Simulation summary

formula & space group & system & method & result \\
\hline
Ba3Nb2MoO9 & P-3m1 & at 300 K & r²SCAN+U & size of cubic forces relative to harmonic forces in per cent for classical thermal motion 15; four-phonon percentage of the total scattering rate of heat-carrying phonons 5; coherence contribution to lattice thermal conductivity in percent 6 \\
triclinic Co$_{3}$Cr$_{4}$(PO$_{4}$)$_{6}$ & P$\bar{1}$ & - & r²SCAN+U & heat capacity per unit mass at constant volume and 298 K 0.622 J g⁻¹ K⁻¹ \\